DFT results

monoclinic antimony(III) oxide fluoride [P2_1] by r²SCAN+rVV10 -> unit cell volume (Z = 4) 196.0 Å³
hexagonal Y4BiSbS3 [P-6m2] by DFT (PBEsol) -> unit cell volume 483.5 Å³, number of formula units Z 2
monoclinic ScGa2AlN4 [Pm] by PET-OMAD-S+D3(BJ) (machine-learned potential) -> unit cell volume 92.77 Å³, number of formula units Z 1
tetragonal Sc7Pb3 [I4/mmm] by DFT (r2SCAN) -> unit cell volume (Z = 2) 482.8 Å³
PdSe [P63/mmc] by DFT (PBEsol) -> unit cell volume (Z = 2) 71.37 Å³
trigonal Ti5As6 [P-31m] by DFT (r2SCAN) -> unit cell volume 207.1 Å³, number of formula units Z 1
trigonal Pb4Sn2Se5Te [P3m1] by DFT (PBEsol) -> unit cell volume 341.5 Å³, number of formula units Z 1, volume per atom 28.46 Å³
ZrTiSi2 [Pmn21] by PET-OMAD-S (machine-learned potential) -> unit cell volume 127.2 Å³, number of formula units Z 2
monoclinic Cu6Sn5 by PBE0 -> unit cell volume 786.7 Å³, number of atoms in the cell 44, volume per atom 17.88 Å³
monoclinic CdPb3Se2STe [Cm] by PET-OMAD-S (machine-learned potential) -> unit cell volume 484.2 Å³, number of formula units Z 2, volume per atom 30.26 Å³
hexagonal BaAu [P6_3/mmc] by vdW-DF3-opt2 -> unit cell volume (Z = 4) 317.9 Å³, volume per atom 39.73 Å³
MgCd5Se3Te3 [Pm] by DFT (PBEsol) -> unit cell volume 367.0 Å³, number of formula units Z 1